At the r²SCAN+rVV10 level, CrKRbCl₄ (No. 4) shows a unit cell volume (14 atoms) of 395.4 Å³.

At the PET-OMAD-S (machine-learned potential) level, Sc4GeSe3 (Fmmm) shows a unit cell volume (32 atoms) of 634.3 Å³.

At the r2SCAN level, Sn₃PdLa₂ (No. 25) shows a unit cell volume (6 atoms) of 167.7 Å³.

According to PET-OMat-S (machine-learned potential), VTaN₂ (No. 174) has a unit cell volume (Z = 3) of 125.3 Å³ and a volume per atom of 10.44 Å³.

According to SevenNet-l3i5 (machine-learned potential), B2 RuV has a unit cell volume (2 atoms) of 27.40 Å³.

According to r²SCAN+rVV10, TaKBr₆ (No. 216) has a unit cell volume of 1107 Å³, a number of formula units Z of 4 and a volume per atom of 34.60 Å³.

According to r2SCAN, Gd2Sn2O7 (Fd-3m) has a unit cell volume (Z = 8) of 1150 Å³ and a volume per atom of 13.07 Å³.

At the r2SCAN level, BeV4O5 (Cm) shows a unit cell volume of 189.6 Å³ and a number of formula units Z of 2.

At the r²SCAN+U level, Cs₇Cu₇O₁₆ (No. 12) shows a unit cell volume (60 atoms) of 1444 Å³.

According to PBE+D3(BJ), magnesium silicon nitride (MgSiN₂) (No. 166) has a unit cell volume (hexagonal axes, Z = 3) of 101.0 Å³ and a volume per atom of 8.416 Å³.

According to MACE-MPA-0 (machine-learned potential), CeCu2Ge2 (I4/mmm) has a unit cell volume (Z = 2) of 176.7 Å³.

According to r2SCAN, LaAl3 (Pm-3m) has a unit cell volume of 87.60 Å³ and a number of atoms in the cell of 4.

At the r2SCAN level, AgCuPt₁₂Zr₂ (No. 139) shows a unit cell volume (32 atoms) of 502.0 Å³ and a volume per atom of 15.69 Å³.

At the r2SCAN level, ZnAl2Se4 (I-4) shows a unit cell volume (14 atoms) of 338.5 Å³.

At the PBE level, ordered Cd₀.₅Hg₀.₅S (No. 160) shows a unit cell volume (hexagonal axes, 12 atoms) of 317.6 Å³ and a volume per atom of 26.47 Å³.

At the r2SCAN level, Au₅AgPtCd (No. 71) shows a unit cell volume of 277.8 Å³, a number of atoms in the cell of 16 and a volume per atom of 17.36 Å³.

According to r2SCAN, W₃ZrCs₂O₁₂ (No. 5) has a unit cell volume of 578.2 Å³, a number of formula units Z of 2 and a volume per atom of 16.06 Å³.

At the r2SCAN level, Cr2Co3Zn (P4/mmm) shows a unit cell volume of 68.40 Å³ and a number of atoms in the cell of 6.

At the B3LYP level, rock-salt tin telluride (No. 225) shows a unit cell volume of 278.7 Å³ and a number of atoms in the cell of 8.

According to PET-MAD-S 1.6+D3(BJ) (machine-learned potential), LiSbWO₆ (No. 74) has a unit cell volume of 529.8 Å³ and a number of formula units Z of 4.

According to HSE06, K2AuI3Br2 (P-1) has a unit cell volume (8 atoms) of 326.8 Å³.

According to r2SCAN, germanium dichloride (GeCl₂) (No. 62) has a unit cell volume (12 atoms) of 319.8 Å³.

At the PBEsol level, GaSc₂YO (No. 63) shows a unit cell volume of 349.5 Å³ and a number of atoms in the cell of 20.

According to r2SCAN, Np₂MgBa₃O₉ (No. 164) has a unit cell volume (Z = 1) of 231.9 Å³.

According to PET-OMAD-S (machine-learned potential), LuYMg₈Rb₂Sb₈ (No. 12) has a unit cell volume of 1155 Å³, a number of atoms in the cell of 40 and a volume per atom of 28.87 Å³.

At the LDA level, Pb₄CaS₅ (No. 71) shows a unit cell volume (Z = 2) of 495.8 Å³.

According to PBE, Cs2CuScI6 (Fm-3m) has a unit cell volume of 1595 Å³ and a number of formula units Z of 4.

At the LDA level, lithium tetraselenophosphate (Li₃PSe₄) (No. 121) shows a unit cell volume (16 atoms) of 342.6 Å³.

According to r2SCAN, Sn₂AgCuSc₂ (No. 156) has a unit cell volume (Z = 1) of 121.9 Å³.

At the r2SCAN level, LiInCr4S8 (F-43m) shows a unit cell volume of 1057 Å³ and a number of formula units Z of 4.

At the r2SCAN level, WNbCN (No. 156) shows a unit cell volume of 43.24 Å³ and a number of atoms in the cell of 4.

At the r2SCAN level, copper(I) sulfate (Cu₂SO₄) (No. 15) shows a unit cell volume of 362.9 Å³ and a number of atoms in the cell of 28.